HSE06, with r2SCAN's spin-orbit correction gives orthorhombic SrSCl in Cmce, No. 64 (wavelength: 160, thickness: 2000, diameter: 50, bias: 3, gap: HSE06, bands: semilocal) a calculated photodiode band gap of 3.02 eV.